When Ti6AuSb [Pm-3, No. 200] is calculated with r2SCAN (remark: the magnetic order is undecided), the largest atomic magnetic moment is 0.21 μB, the Js is 0.00 T, the unsigned degree of spin polarisation at EF is 0.00 % and the min(E_non-FM) − EFM is -1 meV per magnetic atom.

When Fe4SiAs2 [I4/mcm, No. 140] is calculated with r2SCAN, the largest atomic magnetic moment is 2.39 μB, the Js is 1.11 T, the unsigned degree of spin polarisation at EF is 53 % and the min(E_non-FM) − EFM is 21.3 meV per magnetic atom.

We ran r2SCAN+U+rVV10 on V2MoO7 [P2_1, No. 4] (remark: the magnetic order is undecided) and found that its largest atomic magnetic moment is 0.84 μB, its Js is 0.22 T and its min(E_non-FM) − EFM is 0.0 meV per magnetic atom.

When TiMn3Co8Si4 [Pm-3m] is calculated with r2SCAN, the largest atomic magnetic moment is 3.17 μB, the Js is 1.12 T, the unsigned degree of spin polarisation at EF is 100 % and the min(E_non-FM) − EFM is 115 meV per magnetic atom.